{"formula": "monoclinic YCrCl6", "sg": "C2", "xc": "HSE06", "calculated band gap Eg [eV]": 4.03}
{"formula": "monoclinic Sr2Bi3RuO12", "sg": "C2/m", "xc": "r2SCAN", "calculated band gap Eg [eV]": 1.01}
{"formula": "Cu2NiGeTe4", "sg": "I-42m", "xc": "HSE06", "calculated band gap Eg [eV]": 0.00}
{"formula": "Hg4SeTe3", "sg": "P-4m2", "case": "on the lattice of Cd4SeTe3", "xc": "LDA", "calculated band gap Eg [eV]": 0.00}